Calculated properties

Crystal  Space group  Theory  Unit cell volume (8 atoms) [Å³]  Volume per atom [Å³]
Ba2CoNiSe4  P4mm  PBEsol  186.8  23.35